First-principles data

NbO2F (P3m1, trigonal); DFT-r2SCAN; ρ: 3.65 g/cc; energy of cohesion: 6.29 eV atom⁻¹ [observed: NbO2F (cubic, Pm-3m): density 4 g/cm³ (298 K)]
BiBO3 (R3, rhombohedral); r2SCAN+rVV10; ρ: 6.82 g/cc; energy of cohesion: 5.43 eV atom⁻¹